Calculated properties

r²SCAN predicts that BaSrRuO4 (I4mm) has an energy above hull of 19 meV/atom, a cohesive energy of 5.38 eV/atom, a states at Fermi level of 0.25 per eV per atom, an unenhanced Sommerfeld coefficient of 4.13 mJ/(mol K²) and a density of 6.37 g/cm³.
r²SCAN+rVV10 gives Cu₂AuGeTe₄ (I4̄2m) an energy above hull of 27 meV/atom, a cohesive energy of 3.35 eV/atom, a states at Fermi level of 0.44 per eV per atom, an unenhanced Sommerfeld coefficient of 8.24 mJ/(mol K²), a density of 6.98 g/cm³ and a formation energy with spin-orbit coupling of -0.071 eV/atom.
r²SCAN predicts that Ce₂PdGa₁₂ (P4/nbm) has an energy above hull of 3 meV/atom, a cohesive energy of 3.55 eV/atom, a states at Fermi level of 0.31 per eV per atom, an unenhanced Sommerfeld coefficient of 10.8 mJ/(mol K²) and a density of 7.05 g/cm³.
r²SCAN gives Nb2Cr4Zn3C3 (C2/c) an energy above hull of 45 meV/atom, a cohesive energy of 4.72 eV/atom, a states at Fermi level of 0.25 per eV per atom, an unenhanced Sommerfeld coefficient of 7.2 mJ/(mol K²) and a density of 7.26 g/cm³.
r²SCAN gives SrPtAs₂ (P2/m) an energy above hull of 46 meV/atom, a cohesive energy of 4.24 eV/atom, a states at Fermi level of 0.11 per eV per atom, an unenhanced Sommerfeld coefficient of 1.00 mJ/(mol K²), a density of 7.59 g/cm³ and a formation energy with spin-orbit coupling of -0.923 eV/atom.
r²SCAN predicts that CuCoSe₄ (P2₁/c) has an energy above hull of 18 meV/atom, a cohesive energy of 3.35 eV/atom, a states at Fermi level of 0.34 per eV per atom, an unenhanced Sommerfeld coefficient of 4.86 mJ/(mol K²) and a density of 6.77 g/cm³.
r²SCAN+rVV10 predicts that RaAgAmTe₃ (Cmcm) has an energy above hull of 0.0 meV/atom, a cohesive energy of 3.82 eV/atom, a states at Fermi level of 0.51 per eV per atom, an unenhanced Sommerfeld coefficient of 7.14 mJ/(mol K²), a density of 7.84 g/cm³ and a formation energy with spin-orbit coupling of -1.336 eV/atom.
In the lab, CrB (Cmcm) shows a density of 6.14 g/cm³. r²SCAN gives orthorhombic chromium monoboride (CrB) an energy above hull of 7 meV/atom, a cohesive energy of 5.26 eV/atom, a states at Fermi level of 0.53 per eV per atom, an unenhanced Sommerfeld coefficient of 2.50 mJ/(mol K²) and a density of 6.31 g/cm³.
r²SCAN+rVV10 gives Ti₃IrTe₈ (R3̄m) an energy above hull of 62 meV/atom, a cohesive energy of 4.18 eV/atom, a states at Fermi level of 0.37 per eV per atom, an unenhanced Sommerfeld coefficient of 10.3 mJ/(mol K²), a density of 6.82 g/cm³ and a formation energy with spin-orbit coupling of -0.640 eV/atom.
r²SCAN+rVV10 predicts that Ba₄AgInI₂ (P2/m) has an energy above hull of 77 meV/atom, a cohesive energy of 3.16 eV/atom, a states at Fermi level of 0.54 per eV per atom, an unenhanced Sommerfeld coefficient of 10.16 mJ/(mol K²), a density of 4.85 g/cm³ and a formation energy with spin-orbit coupling of -0.954 eV/atom.
r²SCAN gives Sc3CoAl3Sn2 (P-62m) an energy above hull of 39 meV/atom, a cohesive energy of 4.38 eV/atom, a states at Fermi level of 0.32 per eV per atom, an unenhanced Sommerfeld coefficient of 6.84 mJ/(mol K²), a density of 4.98 g/cm³ and a formation energy with spin-orbit coupling of -0.591 eV/atom.
r²SCAN gives HfNbMo₂ (Fm3̄m) an energy above hull of 111 meV/atom, a cohesive energy of 6.04 eV/atom, a states at Fermi level of 1.11 per eV per atom, an unenhanced Sommerfeld coefficient of 10.48 mJ/(mol K²), a density of 11.1 g/cm³ and a formation energy with spin-orbit coupling of -0.033 eV/atom.